Simulation summary

1. Zr2Cu (C2/m): PET-MAD-S 1.6 (machine-learned potential) unit-cell volume (12 atoms) 233.4 Å³
2. Hf2CaSrO6 (Imm2): r²SCAN volume of the unit cell 265.4 Å³, number of formula units Z 2
3. AlHg2KS4 (I222): PBEsol unit cell volume 404.1 Å³, number of atoms in the cell 16
4. Ge2N2O (Cmc21): PBE+D3(BJ) unit cell volume 277.2 Å³, number of formula units Z 4
5. Pd3Y4Sb8 (P-42m): PBE volume of the conventional unit cell 372.9 Å³, number of formula units Z 1
6. Ni8W (I4/mmm): PET-OMat-S (machine-learned potential) unit cell volume 202.4 Å³, number of atoms in the cell 18
7. manganous bromide (C2/m): vdW-DF-C09 unit-cell volume (6 atoms) 150.9 Å³, volume per atom 25.14 Å³
8. muriate of potash: r²SCAN volume of the unit cell 248.7 Å³, number of formula units Z 4